{"compound": "CaPtGa4", "space_group": "Cmcm", "method": "r2SCAN", "V_zz at the Ca nucleus [×10²¹ V/m²]": 2.17, "EFG asymmetry parameter η at the Ca site": 0.22, "Ca NQCC (absolute value) [MHz]": 2.14, "highest Ca NQR frequency [MHz]": 0.456}
{"compound": "TiVRu₂", "space_group": "Fm3̄m", "method": "r2SCAN with spin–orbit coupling", "m_orb(Ti) for M ∥ c [μ_B]": 0.004, "orbital moment per Ti atom (M ∥ a) [μ_B]": 0.004, "orbital moment per V atom (M ∥ a) [μ_B]": -0.007}
{"compound": "Rh₃PdZn₄", "space_group": "P4/mmm", "method": "r2SCAN", "bandwidth of hyperbolic dispersion [eV]": 0.00, "mean imaginary dielectric constant ε₂ due to interband transitions at wavelengths of 800 to 2500 nm": 20}
{"compound": "AgCdInSe3", "space_group": "Cm", "system": "electrons", "method": "HSE06 with spin–orbit coupling", "300 K Seebeck coefficient when doped to 1e+18 carriers per cubic centimeter [μV K⁻¹]": -202, "300 K Seebeck coefficient when doped to 1e+19 carriers per cubic centimeter [μV K⁻¹]": -68}
{"compound": "GaMoF6", "space_group": "R-3", "method": "r2SCAN+U", "Mo NQCC (absolute value) [MHz]": 0.380, "highest Mo NQR frequency [MHz]": 0.114, "V_zz at the F nucleus [×10²¹ V/m²]": 12.8, "EFG asymmetry parameter η at the F site": 0.29}
{"compound": "β-Ga₂O₃", "space_group": "C2/m", "system": "Ca–vacancy defect pair (CaGa–VGa)", "method": "HSE06", "remark": "Ca_Ga–v_Ga(-4) may not be converged; Ca_Ga–v_Ga can rearrange into a lower defect", "net spin moment at charge -4 [μ_B]": 0}
{"compound": "EuMg₂H₆", "space_group": "P4/mmm", "method": "r2SCAN", "average net Bader charge per Eu atom [e]": 1.43, "average net Bader charge per Mg atom [e]": 1.67, "average net Bader charge per H atom [e]": -0.79}
{"compound": "olivine-type Ca₂SiS₄", "method": "r2SCANh", "formation energy [eV atom⁻¹]": -1.80}
{"compound": "Sr₂PdAuAl₄", "space_group": "Amm2", "method": "r2SCAN", "V_zz at the Pd nucleus [×10²¹ V/m²]": 5.47, "EFG asymmetry parameter η at the Pd site": 0.27, "Pd NQCC (absolute value) [MHz]": 87.3, "highest Pd NQR frequency [MHz]": 25.8}
{"compound": "Sr₅SnTe₆", "space_group": "C2/m", "system": "temperature: 300 K", "method": "r2SCAN+rVV10", "frequency at 50% cumulative lattice thermal conductivity [1/cm]": 40, "frequency at 90% cumulative lattice thermal conductivity [1/cm]": 93}
{"compound": "LaCoNi₄", "space_group": "Cmmm", "method": "r2SCAN", "ΔE_hull [meV atom⁻¹]": 35, "cohesive energy [eV atom⁻¹]": 4.72, "ρ [g/cc]": 8.42}
{"compound": "Ag₄HgGe₂S₇", "space_group": "Cc", "method": "G0W0@r2SCAN, with spin-orbit coupling where it matters, averaged at 300 K, over all directions", "average effective mass of holes in one-shot GW [m_0]": 1.398}
{"compound": "(011)-oriented wolframite-type ScNbO₄ surface", "system": "O-terminated, with Sc beneath, from the bulk band edges", "method": "r2SCAN", "surface electron affinity χ [eV]": 2.34}
{"compound": "Ni₅ZnAl₂", "space_group": "Pbam", "method": "r2SCAN+rVV10", "bulk elastic modulus [GPa]": 194}
{"compound": "FeTiRuO₆", "space_group": "P3̄1c", "method": "r2SCAN+U", "on-site magnetic moment m_Fe [μ_B]": 3.98, "on-site magnetic moment m_Ti [μ_B]": 0.04, "on-site magnetic moment m_Ru [μ_B]": -1.43, "on-site magnetic moment m_O [μ_B]": -0.06}
{"compound": "zircon-type HfSiO₄", "system": "B–F defect pair (BSi–FO)", "method": "PBE0", "charge-state transition level (+1/0) referenced to the VBM [eV]": 0.75, "charge-state transition level (0/−2) referenced to the VBM [eV]": 6.90}
{"compound": "CaNb₃O₈", "space_group": "Cm", "method": "r2SCAN", "magnetic moment per atom [Bohr magnetons per atom]": 0.08}
{"compound": "C₈H₇NO₂", "space_group": "P2₁", "method": "HSE06+BSE", "exciton binding energy (lowest direct state) [eV]": 2.401, "optical gap (lowest bright exciton) [eV]": 2.476}
{"compound": "Ba₄SnAs₄", "space_group": "P4₂/nmc", "method": "r2SCAN+rVV10 shifted to the HSE06 gap", "calculated absorption onset relative to the band gap [eV]": 0.42, "direct absorption edge (α = 10 μm⁻¹) [eV]": 1.80, "589 nm absorption coefficient due to k-conserving transitions [per μm]": 14, "photovoltaic efficiency limit of a 0.5 μm film from direct optical transitions [%]": 19.8}
{"compound": "Ag₃CrF₇", "space_group": "Cm", "method": "HSE06", "remark": "doubtful", "calculated energy band gap [eV]": 0.79}
{"compound": "Zr4PtAg", "space_group": "P4/mmm", "system": "Al substituting for Pt, 1 in 4", "method": "PBEsol", "N(E) within ~0.4 eV of E_F [states/eV per atom]": 0.733}
{"compound": "Cu₂RhO₂(SeO₄)", "space_group": "C2/c", "method": "r2SCAN+U", "average net Bader charge per Cu atom [e]": 1.04, "average net Bader charge per Rh atom [e]": 1.55, "average net Bader charge per Se atom [e]": 2.41, "average net Bader charge per O atom [e]": -1.01}
{"compound": "Li₂Ti₃Sb₂Te₂", "space_group": "P3̄m1", "system": "double counting: fixed, bands: pbesol, kelvin: 600", "method": "PBEsol+DMFT at 600 K with a fixed double counting", "share of the density of states projected onto magnetic ions at the poorer gap edge in dynamical mean-field theory (0 if there is no gap or a wide band sets it) [%]": 0.00}
{"compound": "olivine LiFeAsO4", "space_group": "Pnma", "method": "r2SCAN+U", "highest spin moment in any atom-centred sphere [μ_B]": 3.45, "stabilization energy of the best altermagnetic state over the best competing magnetic state [meV per magnetic atom]": -2.6}